Compound & Symmetry & Theory & Colour CIELAB (L*) & Colour CIELAB (a*) & Colour CIELAB (b*) & Colour CIELAB (C*) \\
\hline
NbCoAl$_2$ & #123 & r2SCAN & 76 & 1 & 0.00 & 1 \\
RbAu$_2$Pb$_2$ & #12 & r2SCAN & 74 & 3 & -1 & 3 \\